Compound & Space group & experiment & Method & ΔHf [eV atom⁻¹] \\
\hline
TaAl3 & P63/mmc & TaAl3 (I4/mmm): formation enthalpy -95.3 kJ/mol (298 K, Knudsen effusion mass spectrometry) & vdW-DF3-opt2 & -0.13 \\
Ga3AlPAs3 & Pmm2 & - & DFT (PBEsol) & -0.37 \\
SrMgZn2 & Pnma & - & r2SCAN meta-GGA & -0.19 \\
VPt12Ga3 & P4/mmm & - & r2SCAN meta-GGA & -0.49 \\